Computed values

At the r2SCAN+rVV10 level, monoclinic AsP [C2/m, monoclinic] shows an energy of exfoliation of 15.6 meV/Å², an energy cost per atom of exfoliating a layer of 79 meV per atom, a depth of the monolayer valence band maximum below the vacuum level of 5.82 eV and a monolayer electron affinity of 4.05 eV.
According to r2SCAN+rVV10, triclinic YS$_{2}$Br$_{2}$ [P-1, triclinic] has an energy of exfoliation of 10.8 meV/Å², an energy cost per atom of exfoliating a layer of 53 meV per atom, a depth of the monolayer valence band maximum below the vacuum level of 6.71 eV and a monolayer electron affinity of 4.98 eV.
According to r2SCAN+rVV10, trigonal V$_{2}$CTe$_{2}$ [P-3m1, trigonal] has an energy of exfoliation of 26.5 meV/Å², an energy cost per atom of exfoliating a layer of 48 meV per atom, a density of states D(E$_{F}$) of the free-standing layer of 0.40 per eV per atom, a monolayer WF of 4.46 eV and a layer thickness between outermost atomic planes of 5.88 Å.
At the r2SCAN+D4 level, orthorhombic TiNbTe$_{4}$ [Cmcm, orthorhombic] shows an energy of exfoliation of 30.7 meV/Å² and an E$_{exf}$ (no vdW term) of 11.2 meV/Å².
According to r2SCAN+rVV10, monoclinic Bi(NO$_{3}$)$_{3}$ [P2$_{1}$/c, monoclinic] has an energy of exfoliation of 14.6 meV/Å², an energy cost per atom of exfoliating a layer of 17 meV per atom and a depth of the monolayer valence band maximum below the vacuum level of 8.69 eV.
At the r2SCAN+rVV10 level, triclinic KI$_{4}$ [P1, triclinic] shows an energy of exfoliation of 10.2 meV/Å², an energy cost per atom of exfoliating a layer of 56 meV per atom, a density of states D(E$_{F}$) of the free-standing layer of 0.15 per eV per atom, a work function difference ΔΦ between the two faces of the monolayer of 0.22 eV and a layer thickness between outermost atomic planes of 4.76 Å.
At the r2SCAN+rVV10 level, V2TeSe3 [Pm] shows an energy of exfoliation of 22.77 meV/Å².
At the r2SCAN+rVV10 level, monoclinic VSCl [P2$_{1}$/m, monoclinic] shows an energy of exfoliation of 17.0 meV/Å².